## Cs2NaAlH6 in Fm-3m
r2SCAN results
lowest optical phonon at the zone centre (negative if imaginary): 80.26 cm⁻¹
mean electronic relative permittivity: 3.419
long-wavelength refractive index (mean over directions): 1.849
birefringence (extraordinary less ordinary index): 0.000

## monoclinic InGaNAs in Pm, No. 6
SevenNet-l3i5 (machine-learned potential) results
lowest optical phonon at the zone centre (negative if imaginary): 45.81 cm⁻¹

## tetragonal CrMoPt8 in P4/m, No. 83
PET-OMat-S (machine-learned potential) results
lowest optical phonon at the zone centre (negative if imaginary): 80.96 cm⁻¹

## monoclinic Ti6Al3C2N in Cm, No. 8, (010)-plane biaxial strain: -2.4%
MACE-MPA-0 (machine-learned potential) results
lowest optical phonon at the zone centre (negative if imaginary): 157.4 cm⁻¹

## hexagonal Zr3Cd3Cu2 in P-62m, No. 189
PBEsol results
lowest optical phonon at the zone centre (negative if imaginary): 63.51 cm⁻¹

## rhombohedral Sn3GeSi in R3m, No. 160, +1.8% [1-100]/[0001] shear strain
MACE-MPA-0 (machine-learned potential) results
lowest optical phonon at the zone centre (negative if imaginary): 22.05 cm⁻¹

## tetragonal Rb2MgCl4 in I4/mmm, No. 139
PBEsol results
lowest optical phonon at the zone centre (negative if imaginary): 51.54 cm⁻¹
mean electronic relative permittivity: 2.658
long-wavelength refractive index (mean over directions): 1.630
birefringence (extraordinary less ordinary index): -0.013

## cubic FeSi2 (iron disilicide) in Fm-3m, No. 225, (111)-plane biaxial strain: -1%
PBEsol results
lowest optical phonon at the zone centre (negative if imaginary): 309.4 cm⁻¹

## Hf3Ru2Pt in P4/mmm, on the lattice of Hf3Ru2Ni
PET-OMat-S (machine-learned potential) results
lowest optical phonon at the zone centre (negative if imaginary): 64.81 cm⁻¹

## orthorhombic Mo3AlGa2Sb3 in Fmm2, No. 42, (100)-plane biaxial strain: -0.8%
PBEsol results
lowest optical phonon at the zone centre (negative if imaginary): 106.0 cm⁻¹

## orthorhombic SrAu2InSn in Imm2, No. 44
PET-OMat-S (machine-learned potential) results
lowest optical phonon at the zone centre (negative if imaginary): 12.65 cm⁻¹

## monoclinic K2AuCuTe2 in C2/m, No. 12
PBEsol results
lowest optical phonon at the zone centre (negative if imaginary): 12.76 cm⁻¹
mean electronic relative permittivity: 6.505
long-wavelength refractive index (mean over directions): 2.551

## Pb2SnS2Se in P3m1
optPBE-vdW results
lowest optical phonon at the zone centre (negative if imaginary): 33.92 cm⁻¹

## Ag2SnSb in R-3m
PBEsol results
lowest optical phonon at the zone centre (negative if imaginary): 54.46 cm⁻¹

## Mg4CuTl in I422
PBEsol results
lowest optical phonon at the zone centre (negative if imaginary): 73.70 cm⁻¹

## orthorhombic TiVGaAl in Pmmm, No. 47
r2SCAN results
lowest optical phonon at the zone centre (negative if imaginary): 189.7 cm⁻¹

## cubic IrPdCuAl in F-43m, No. 216, +1% axial strain along [110] at fixed cross-section
PBEsol results
lowest optical phonon at the zone centre (negative if imaginary): 148.8 cm⁻¹

## rhombohedral MgCdZnO3 in R3m, No. 160
HSE06 results
lowest optical phonon at the zone centre (negative if imaginary): 61.12 cm⁻¹

## monoclinic La3Bi6SbAs2 in C2/m, No. 12, (010)-plane biaxial strain: +1%
PBEsol results
lowest optical phonon at the zone centre (negative if imaginary): 25.08 cm⁻¹

## tetragonal Mg4IrCu in I422, No. 97, at p = 2.5 GPa
r2SCAN results
lowest optical phonon at the zone centre (negative if imaginary): 100.3 cm⁻¹

## K3LuBr6 in C2/m
MACE-MPA-0+D3(BJ) (machine-learned potential) results
lowest optical phonon at the zone centre (negative if imaginary): 15.59 cm⁻¹

## tetragonal MnCu8 in I4/mmm, No. 139
r2SCAN results
remark: not the ground state
lowest optical phonon at the zone centre (negative if imaginary): 135.2 cm⁻¹

## TaZnGaGe in I-4m2
r2SCAN results
lowest optical phonon at the zone centre (negative if imaginary): 53.41 cm⁻¹
resistivity from phonons at 300 K (in the basal plane): 41.86 μΩ cm
resistivity from phonons at 300 K (along c): 45.08 μΩ cm
electron-phonon coupling constant λ: 0.561
electrons' mean free path at 300 K: 4.480 nm

## hexagonal BaPt3Ag2 in P6/mmm, No. 191
r2SCAN results
lowest optical phonon at the zone centre (negative if imaginary): 32.98 cm⁻¹